First-principles data

BeZn2SeTe2 [Imm2, No. 44] by SevenNet-0+D3(BJ) (machine-learned potential) → cell volume (12 atoms) 286.3 Å³
Sr3WN4 (strontium tungsten nitride) [Pmn21, No. 31] by r2SCANh → unit cell volume 309.1 Å³, number of formula units Z 2
W-Ta compound W5Ta4 [I4/mmm, No. 139] by MACE-MPA-0 (machine-learned potential) → unit cell volume 304.7 Å³, number of atoms in the cell 18
GdAt3 [R-3, No. 148] by r2SCAN+rVV10 → cell volume (hexagonal axes, Z = 6) 1097 Å³
CaCu2O2 (calcium copper oxide) [Pnma, No. 62] by r2SCAN+U → unit-cell volume (Z = 4) 273.6 Å³
BaReO3 [C2/m] by DFT (r2SCAN) → cell volume 343.2 Å³, number of formula units Z 4
RuB (ruthenium boride) [F-43m, No. 216] by DFT (r2SCAN) → unit cell volume 101.9 Å³, number of atoms in the cell 8, volume per atom 12.74 Å³
MgBe5N4 (magnesium beryllium nitride) [P2/m, No. 10] by DFT-PBE → unit cell volume (20 atoms) 146.0 Å³
Pt-Zn compound Pt3Zn [I4/mmm, No. 139] by DFT (r2SCAN) → conventional cell volume (16 atoms) 236.6 Å³, volume per atom 14.79 Å³
Pb3CdSeTe3 [Pmmm, No. 47] by GFN1-xTB (tight binding) → unit-cell volume (Z = 1) 229.1 Å³, volume per atom 28.64 Å³
HfNbO4 [P-4m2] by DFT (r2SCAN) → unit cell volume (Z = 1) 65.30 Å³
Na2CuClBr2 [P3m1] by PET-OMat-S (machine-learned potential) → unit cell volume (6 atoms) 139.6 Å³
Ag4Sn3Se8 [R-3m] by r2SCAN+rVV10 → volume of the conventional unit cell (hexagonal axes) 1103 Å³, number of formula units Z 3, volume per atom 24.51 Å³
Ba2Pd3O5 [Cmmm] by MACE-MPA-0 (machine-learned potential) → unit cell volume (20 atoms) 336.3 Å³
LaBiAl2O6 [I-42m] by DFT-PBEsol → cell volume 214.7 Å³, number of formula units Z 2, volume per atom 10.73 Å³
InGa5P2As4 [Pm, No. 6] by DFT-PBEsol → cell volume (12 atoms) 271.4 Å³
AuCaSb (gold calcium antimonide) [F-43m, No. 216] by DFT-PBEsol → unit cell volume (12 atoms) 301.3 Å³
InAlP2 (indium aluminum phosphide) [P3m1, No. 156] by DFT-PBEsol → cell volume 91.16 Å³, number of formula units Z 1
Pd-Pt-Ag-Ga compound PdPtAgGa [P4mm, No. 99] by DFT (r2SCAN) → volume of the conventional unit cell 61.16 Å³, number of atoms in the cell 4, volume per atom 15.29 Å³
Cr2CuB2 (chromium copper boride) [I-4m2, No. 119] by DFT (r2SCAN) → unit-cell volume (20 atoms) 182.4 Å³
LiN3 (lithium nitride) [C2/m, No. 12] by DFT (r2SCAN) → unit cell volume (Z = 2) 85.52 Å³
Hf5In2B8 (hafnium indium boride) [P-6m2, No. 187] by DFT (r2SCAN) → unit cell volume 187.1 Å³, number of formula units Z 1
L12 PtAu3 [Pm-3m, No. 221] by EAM (force field) → unit-cell volume (4 atoms) 65.73 Å³
TaMoInC [P-6m2] by r2SCAN+SOC → volume of the unit cell 121.1 Å³, number of formula units Z 2